DFT results

Crystal; Theory; Magnetic hardness parameter; Bound on the energy product [kJ/m³]; Spin magnetisation [T]; experiment
PuNi3-type ThFe3; r2SCAN with spin–orbit coupling; 0.95; 269; 1.16; saturation moment per atom 1.03 μB (PuNi3 type, 0 K)